rhombohedral LuIrF6 (space group No. 148)
functional: PET-OMat-S (machine-learned potential)
cell volume V (hexagonal axes): 390.0 Å³
number of formula units Z: 3
volume per atom: 16.25 Å³

GeTe2 (space group P-3m1)
functional: HSE
conventional cell volume: 81.02 Å³
number of atoms in the cell: 3

cubic SnOS (space group No. 198)
functional: DFT-LDA
cell volume (12 atoms): 181.9 Å³
volume per atom: 15.16 Å³

rhombohedral PdPtBr6 (space group No. 148)
functional: rev-vdW-DF2
conventional cell volume (hexagonal axes, 24 atoms): 609.8 Å³
volume per atom: 25.41 Å³

orthorhombic Ca4NiAg3 (space group No. 25)
functional: GGA-PBEsol
unit cell volume: 197.0 Å³
number of formula units Z: 1

hexagonal copper(II) selenide (space group No. 186)
functional: r²SCAN
unit cell volume (8 atoms): 160.8 Å³

monoclinic Ba2Ca(BO3)2 (space group No. 12)
functional: PBE0
conventional cell volume: 305.6 Å³
number of formula units Z: 2

tetragonal ordered Sn0.8Ge0.2Te (space group No. 79)
functional: r²SCAN
conventional cell volume (20 atoms): 633.2 Å³

tetragonal Na2La2Ti3O10 (space group No. 139)
functional: r²SCAN
volume of the unit cell (34 atoms): 422.3 Å³

orthorhombic hafnium oxide (space group No. 61)
functional: SevenNet-0 (machine-learned potential)
unit cell volume (24 atoms): 279.6 Å³
volume per atom: 11.65 Å³

CoPt2Ni2 (space group Imm2)
functional: EAM (force field)
cell volume: 124.0 Å³
number of atoms in the cell: 10

Heusler-type trimanganese silicide
functional: r²SCAN
unit cell volume (16 atoms): 194.6 Å³